{"compound": "Al3Ga4Ba", "space_group": "P4/mmm", "method": "DFT-r2SCAN", "phonon-limited in-plane resistivity ρab at 300 K [micro-ohm cm]": 11.71, "ρph(300 K) along c [micro-ohm cm]": 74.05, "dimensionless electron–phonon coupling λel-ph": 0.430, "electronic MFP λe (T = 300 K) [nm]": 10.76}
{"compound": "RbK2CoH6", "space_group": "Fm-3m", "method": "DFT-r2SCAN", "highest-frequency H NQR line [MHz]": 0.062}
{"compound": "weberite-type TaDy3O7", "space_group": "C222_1", "method": "DFT-r2SCAN", "Dy 5d PDOS per atom integrated over occupied states": 1.2, "occupied Dy 5d band center relative to the valence band maximum [eV]": -2.55, "Ta 5d PDOS per atom integrated over occupied states": 2.3, "occupied Ta 5d band center relative to the valence band maximum [eV]": -4.08, "O 2p PDOS per atom integrated over occupied states": 4.9, "occupied O 2p band center relative to the valence band maximum [eV]": -2.16}
{"compound": "Sc4Au3LaO12", "space_group": "Im-3", "system": "n-type carriers", "method": "r2SCAN + SOC", "maximum power factor per unit relaxation time (PF/τ) at 300 K [×10¹⁰ W/(m K² s)]": 15, "maximum power factor per unit relaxation time (PF/τ) at 600 K [×10¹⁰ W/(m K² s)]": 36, "maximum power factor per unit relaxation time (PF/τ) at 900 K [×10¹⁰ W/(m K² s)]": 45}
{"compound": "C6H15Cl3N3Sc", "space_group": "P2_1/m", "method": "r2SCAN+rVV10 shifted to the HSE06 gap", "zero-frequency electronic refractive index": 1.62, "ε_inf": 2.61, "refractive index at 589 nm": 1.64, "long-wavelength birefringence": 0.032, "double refraction for 589 nm light": 0.034, "Abbe value": 47}
{"compound": "La6PSe2S3", "space_group": "C2/m", "method": "r2SCAN+rVV10", "CIELAB lightness L*": 44, "a* value": 20, "b* (CIELAB color)": -12, "CIE 1976 a,b chroma": 23}
{"compound": "C10H6F4I2N2S", "space_group": "P-1", "method": "r2SCAN+rVV10", "average QTAIM atomic volume of C [Å3]": 9.2, "average QTAIM atomic volume of H [Å3]": 5.6, "average QTAIM atomic volume of N [Å3]": 12.4, "average QTAIM atomic volume of S [Å3]": 30.6, "average QTAIM atomic volume of I [Å3]": 42.1, "average QTAIM atomic volume of F [Å3]": 15.5}
{"compound": "In2Ni9La", "space_group": "P4/mbm", "method": "optPBE-vdW", "computed band gap [eV]": 0.0}